Simulation summary

According to r2SCAN, orthorhombic intermetallic Y3Rh3In2Sn (space group #38) has a mean Bader charge (Y) of 1.67 e, a mean Bader charge (Rh) of -1.52 e, a mean Bader charge (In) of -0.12 e and a mean Bader charge (Sn) of -0.19 e.
According to r2SCAN, orthorhombic barium copper silicide BaCu4Si2 (space group #65) has a mean Bader charge (Ba) of 1.28 e, a mean Bader charge (Cu) of -0.15 e and a mean Bader charge (Si) of -0.35 e.